Computed values

Within DFT-r2SCAN, YRh2 in Fd-3m is found to have an electron phonon coupling lambda of 0.29, a three lowest branches share of lambda of 23 %, a superconducting temperature of 0.00 K, a superconducting temperature anisotropic of 0.00 K, a Sommerfeld coefficient with phonon enhancement of 4.3 mJ/(K² mol of formula units) and a states of both spins at Fermi level of 0.47 per eV per atom. Within DFT-r2SCAN, BaCuIn3 in I4mm, no. 107 is found to have an electron phonon coupling lambda of 0.39, a three lowest branches share of lambda of 31 %, a superconducting temperature of 0.13 K, a superconducting temperature anisotropic of 0.13 K, a superconducting temperature by McMillan's formula of 0.15 K and a superconducting temperature by Allen and Dynes formula of 0.15 K.